crystal & space group & theory & result \\
\hline
TiNbWRu$_{3}$ & P4mm, tetragonal & DFT-r2SCAN & unit-cell volume (Z = 1) 90.41 Å³; volume per atom 15.07 Å³ \\
TiCF$_{7}$ & I4/mmm, tetragonal & r²SCAN+U+rVV10 & unit cell volume (Z = 4) 439.6 Å³ \\
Ti3TaSi2Ge2 & Pmmm & PET-OMAD-S (machine-learned potential) & unit cell volume 121.7 Å³; number of atoms in the cell 8 \\
orthorhombic PbBr$_{2}$ & - & vdW-DF-C09 & cell volume V 354.2 Å³; number of atoms in the cell 12 \\
Ag$_{2}$HgGeSeS$_{3}$ & P1, triclinic & r²SCAN+rVV10 & unit-cell volume 184.8 Å³; number of atoms in the cell 8; volume per atom 23.10 Å³ \\
M'-type GdTaO$_{4}$ & - & PET-OMat-S (machine-learned potential) & cell volume V 155.7 Å³; number of formula units Z 2 \\
Sc$_{2}$Te$_{2}$S & C2/c, monoclinic & r²SCAN+rVV10 & unit-cell volume (Z = 8) 1068 Å³ \\
Li$_{2}$Ag$_{2}$TiS$_{4}$ & I-42m, tetragonal & DFT-r2SCAN & volume of the conventional unit cell (Z = 2) 379.3 Å³; volume per atom 21.07 Å³ \\
B1 NaH & - & DFT-r2SCAN & conventional cell volume 109.4 Å³; number of atoms in the cell 8; volume per atom 13.67 Å³ \\
Rb$_{2}$PdF$_{6}$ & P-3m1, trigonal & DFT-r2SCAN & unit cell volume (9 atoms) 144.7 Å³; volume per atom 16.08 Å³ \\
Co4RhPt3 & R-3m & DFT-r2SCAN & unit cell volume (hexagonal axes) 317.0 Å³; number of formula units Z 3 \\
LiSr$_{2}$Mg$_{2}$AlN$_{4}$ & P1, triclinic & DFT-r2SCAN & volume of the conventional unit cell 405.3 Å³; number of atoms in the cell 30 \\
Heusler LuPd2Pb & Fm-3m & PET-OMAD-S (machine-learned potential) & conventional cell volume 303.6 Å³; number of formula units Z 4 \\
LaPd$_{2}$Sn$_{2}$ & P4/nmm, tetragonal & DFT-r2SCAN & unit cell volume 227.7 Å³; number of formula units Z 2 \\
Rb$_{2}$Sn$_{2}$AsBi & P3m1, trigonal & DFT-PBEsol & cell volume V (6 atoms) 217.9 Å³ \\
baddeleyite-type HfO$_{2}$ & - & DFT (LDA) & unit cell volume (12 atoms) 132.4 Å³; volume per atom 11.03 Å³ \\